Computed values

When Y3GaO6 (space group Cmc2_1) is calculated with r2SCAN0, of the electrons alone, at long wavelengths, the birefringence is 0.034 and the refractive index is 1.872.
We ran r2SCANh, of the electrons alone, at long wavelengths on YAuO2 (space group R-3m) and found that its birefringence is 0.110 and its refractive index is 2.204.
When Sr2Ta2O7 (space group Fd-3m) is calculated with PBE0, of the electrons alone, at long wavelengths, the birefringence is 0.000 and the refractive index is 2.046.